DFT results

cubic InSb(110) grown on cubic Cu3NbS4(110); r2SCAN+rVV10; work of separation W_sep 0.628 J/m2; shortest interatomic distance across the interface 2.45 Å; interfacial dipole energy 0.0715 eV
rock-salt KBr; r2SCAN+rVV10 shifted to the HSE06 gap; photon energy at which the direct absorption coefficient reaches 10 μm⁻¹ 6.42 eV; direct absorption coefficient at 589 nm 0.00 per μm; theoretical maximum power conversion efficiency of a 0.5 μm thick solar cell from direct absorption 0.0 %
triclinic MnC10O2N8H8 (P-1); r2SCAN+rVV10; exfoliation energy normalised by in-plane area 12.4 meV/Å²; E_exfol/atom 21 meV atom⁻¹; monolayer ionization energy 5.12 eV; electron affinity of the monolayer 3.57 eV
GeSi2As3 (C2/m); r2SCAN+rVV10; Ge 4s electron count per atom (filled states) 1.3; centre of gravity of the occupied Ge 4s states with respect to the top of the valence band -9.25 eV; Ge 4p electron count per atom (filled states) 2.5; Si 3p electron count per atom (filled states) 2.6; As 4s electron count per atom (filled states) 1.7; centre of gravity of the occupied As 4s states with respect to the top of the valence band -10.63 eV
orthorhombic Cs1 Ga1 Hf1 Si9 Te2 Ti4 Zr1 (Pmm2); r2SCAN+rVV10; crystal density 5.71 g/cm3; decomposition energy (negative if stable) 54 meV atom⁻¹; cohesive energy per atom 5.14 eV atom⁻¹; Fermi-level density of states 0.19 per eV per atom
rhombohedral Co2 Sn4 Zn1 (R-3m); r2SCAN; cell volume per atom 19 Å3/atom
Cs2AgBiCl6 double perovskite; r2SCAN and r2SCAN+rVV10; static dielectric constant κ 10
orthorhombic Rh2 Sc7 Se2 (Imm2); r2SCAN; reflectance dip wavelength 470 nm; reflectance R(λ_dip) 33 %
monoclinic Cl8 Cu1 Ga2 (P21/c); r2SCAN+rVV10 (remark: without LO-TO splitting); highest phonon wavenumber at q = 0 (without LO–TO splitting) 439 1/cm
GdB2/AlGaN2(10-10) interface; r2SCAN; areal energy density of the interface 0.94 J/m2
monoclinic Ag1 Ba1 Bi1 Te3 (P21/m); HSE06 with spin–orbit coupling; undoped Seebeck coefficient along the best-conducting direction at room temperature -471 μV K⁻¹; undoped Seebeck coefficient along the best-conducting direction at 600 K -251 μV K⁻¹; undoped Seebeck coefficient along the best-conducting direction at 900 K -178 μV K⁻¹; 300 K undoped thermopower along the axis of second-highest σ -768 μV K⁻¹; 600 K undoped thermopower along the axis of second-highest σ -454 μV K⁻¹; 900 K undoped thermopower along the axis of second-highest σ -330 μV K⁻¹
TaBeB (P63/mmc), (10-13) surface; r2SCAN; work function φ 4.4 eV
C12H12CuN10O6 (P-1); r2SCAN+rVV10; hull distance 492 meV atom⁻¹; cohesive energy per atom 4.64 eV atom⁻¹; crystal density 1.89 g/cm3
tetragonal Mo2 N1 (I41/amd); r2SCAN; crystal density 9.50 g/cm3; decomposition energy (negative if stable) 42 meV atom⁻¹; Fermi-level density of states 0.68 per eV per atom [measured: density = 9.3 g/cm³ (β, tetragonal)]
tetragonal Bi2 Cl1 O4 Pr1 (P4/mmm), n-type conduction; HSE06; maximum PF/τ at room temperature 2.5 ×10¹⁰ W/(m K² s); maximum PF/τ at 600 K 7.0 ×10¹⁰ W/(m K² s); maximum PF/τ at 900 K 13 ×10¹⁰ W/(m K² s)
LBO (LiB3O5), free holes; HSE06 with spin–orbit coupling; 300 K Seebeck coefficient when doped to 1e+18 carriers per cubic centimeter 695 μV K⁻¹; 300 K Seebeck coefficient when doped to 1e+19 carriers per cubic centimeter 497 μV K⁻¹; 300 K Seebeck coefficient when doped to 1e+20 carriers per cubic centimeter 301 μV K⁻¹; 300 K Seebeck coefficient when doped to 1e+21 carriers per cubic centimeter 119 μV K⁻¹
monoclinic Ca1 Ir1 O4 (P2/c); HSE06; formation enthalpy -1.4 eV atom⁻¹
In2(CN2)3 (R-3c), Si on N's site; HSE06 (remark: further charges may be stable); (+3/+1) charge transition level above the VBM 2.09 eV; (+3/+1) charge transition level below the CBM 1.28 eV; (+1/-1) charge transition level above the VBM 2.27 eV; (+1/-1) charge transition level below the CBM 1.09 eV
trigonal Cu1 Nb2 S4 (P3m1); r2SCAN+rVV10; V_avg (vs. Li, lower cutoff 0.05 V) 1.27 V; lithium storage capacity with a lower cutoff voltage of 0.05 V 568 mAh/g; volumetric change when discharged against lithium to a 0.05 V cut-off 84 %
orthorhombic B2 Fe1 V2 (Immm); r2SCAN; Re εr at 633 nm wavelength 1.3; imaginary part of the dielectric constant at a wavelength of 633 nm 23
monoclinic C12H16CaK2N12O16 (C2/m), oxygen vacancy (V_O); HSE06 (remark: further charges may be stable); (+2/+1) charge transition level above the VBM 1.21 eV; (+2/+1) charge transition level below the CBM 4.99 eV; (+1/0) charge transition level above the VBM 1.37 eV; (+1/0) charge transition level below the CBM 4.83 eV; (0/-1) charge transition level above the VBM 5.89 eV; (0/-1) charge transition level below the CBM 0.31 eV
orthorhombic In3 Pd2 Ti3 (Immm); r2SCAN; DOS at the Fermi level 0.46 per eV per atom
rhombohedral Cr4 F12 Na3 (R-3); r2SCAN+U; effective valence band density of states (300 K) 3e+20 per cm³; valence-band separation Ev1 − Ev2 within the VBM spin channel 0.01 eV
trigonal I3 Sb1 (P-31m); r2SCAN+rVV10; computed band gap 2.0 eV [measured: I3 Sb1 (R-3): band gap = 2.2 eV]
rhombohedral Cl1 F6 Na3 Sn2 (R-3c), magnesium incorporated on the sodium sublattice (Mg_Na), site 6b at 0 0 0; r2SCAN with HSE06 band edges; (+1/0) charge transition level above the VBM 3.03 eV; (+1/0) charge transition level below the CBM 1.21 eV
Cmme Pb2OClF(111) on Immm K2PtS2(011); r2SCAN+rVV10; work of separation W_sep 0.494 J/m2; shortest interatomic distance across the interface 2.58 Å; interfacial dipole energy 0.590 eV
orthorhombic Cu2 Ge1 S1 Se2 (Imm2); r2SCAN; formation enthalpy -0.3 eV atom⁻¹
monoclinic Ir6 Ru2 V1 (C2/m); r2SCAN; computed band gap in the presence of spin-orbit coupling 0.00 eV
orthorhombic Ga1 La2 Mg1 (Cmcm); r2SCAN; DOS at the Fermi level 0.74 per eV per atom
ZrCo4Al (F-43m); r2SCAN (remark: elastically unstable); crystal density 7.52 g/cm3
TlCuThSe3 (Cmcm), Cu on Th's site; r2SCAN+rVV10 with HSE06 band edges (remark: further charges may be stable); number of unpaired electrons (q = +1) 2; number of unpaired electrons (q = -1) 0.00; number of unpaired electrons (q = -2) 1; number of unpaired electrons (q = -3) 0.00
Pbam Ca2SnO4(111) on I-42d CuGaSe2(101); r2SCAN+rVV10 with HSE06 band edges; valence band offset (Ca2SnO4 relative to CuGaSe2) -2.55 eV; conduction band offset (Ca2SnO4 relative to CuGaSe2) 0.560 eV